Calculated properties

formula	symmetry	system	functional	remark	result
AcO(NO<sub>3</sub>)	Pmmn	-	r2SCAN shifted to the HSE06 gap	-	long-wavelength refractive index 1.84; electronic contribution to the dielectric constant 3.40; optical constant n at 589 nm 1.88; long-wavelength birefringence 0.193; refractive-index anisotropy at 589 nm 0.213; Abbe value 31
Mg2AlGeP	P21/m	-	DFT (PBEsol)	-	bulk modulus B<sub>0</sub> 61 GPa
Li3TlTiS4	P-43m	Mg on Li's site, in the growth that favours it most	r2SCAN+rVV10 with HSE06 band edges	-	charge-state +1 formation energy (E<sub>F</sub> at the VB maximum) -1.40 eV; charge-state 0 formation energy (E<sub>F</sub> at the VB maximum) 1.38 eV; charge-state -1 formation energy (E<sub>F</sub> at the VB maximum) 5.62 eV
tetragonal potassium zinc arsenide KZn4As3	P4/mmm	-	HSE06 hybrid DFT	-	theoretical electronic band gap 0.8 eV
K2PdS2	Immm	-	r2SCAN meta-GGA	-	shortest Pd–S bond length 2.38 Å; shortest K–S bond length 3.25 Å
Sn<sub>5</sub>Si<sub>2</sub>Ge<sub>7</sub>	R3m	neutral Sn vacancy (site 5 of 5), 42-atom cell, from the pure elements	PET-OMat-S (machine-learned potential)	doubtful: a label or description may not fit the structure that was computed	energy of formation -0.1 eV
ZnCr2O4	Fd-3m	-	PBE+U	-	Cr spin moment 2.46 μ_B
Nb<sub>3</sub>Mo<sub>3</sub>PbGe	R3	+3% uniaxial strain along [0001], other dimensions held	DFT (PBEsol)	-	density of electronic states g(E) within roughly 0.2 eV on either side of the Fermi level 0.454 states/eV per atom; strain energy 14.03 meV/atom; uniaxial stress (tension positive) 8.633 GPa
MgNiSi	Pnma	-	r2SCAN meta-GGA	-	bulk modulus B<sub>0</sub> 118 GPa
MoMnInC	P-3m1	-	r2SCAN meta-GGA	-	wavelength of the reflectance dip 440 nm; reflectivity at the bottom of the spectral dip 44 %
Ba6PS2I3	C2/m	-	r2SCAN+rVV10	metallic, and in good metals electrons carry most of the heat	ratio of bulk modulus to shear modulus 1.92; longitudinal wave velocity 3.46 km/s; transverse speed of sound 1.92 km/s; mean sound speed 2.14 km/s; Debye temperature T<sub>D</sub> 190 K; theoretical minimum κ<sub>L</sub> 0.36 W/(m·K)
BiInO<sub>3</sub>	R3c	-	derived from the RPA on the volume (on r2SCAN's orbitals)	-	theoretical density from the RPA equilibrium volume 8.59 g cm⁻³